Simulation summary

Calculations on Ta2GeSi3 (space group Amm2) with PBEsol yield a unit cell volume of 177.4 Å³, a number of formula units Z of 2 and a volume per atom of 14.79 Å³.

With r2SCAN+rVV10, we obtain for LaBiO2 (space group P-1) a volume of the conventional unit cell (Z = 12) of 973.9 Å³.

Calculations on bcc elemental antimony with MACE-MPA-0 (machine-learned potential) yield a unit cell volume of 53.62 Å³, a number of atoms in the cell of 2 and a volume per atom of 26.81 Å³.

With optB88-vdW, we obtain for CuPt-ordered Ga2SbAs (space group R3m) a conventional cell volume (hexagonal axes, 12 atoms) of 321.4 Å³.

With r2SCAN+rVV10, we obtain for ordered K0.5Li0.5YSe2 (space group Cmcm) a unit cell volume of 826.9 Å³ and a number of atoms in the cell of 32.

Calculations on NaNbS6 (space group Cmcm) with r²SCAN yield a unit-cell volume (32 atoms) of 754.6 Å³.

Calculations on C2H18N8O8P2 (space group P-1) with r2SCAN+rVV10 yield a volume of the unit cell (Z = 1) of 320.7 Å³.

With r²SCAN, we obtain for β-cristobalite silicon dioxide (space group I-42d) a conventional cell volume of 179.6 Å³, a number of atoms in the cell of 12 and a volume per atom of 14.97 Å³.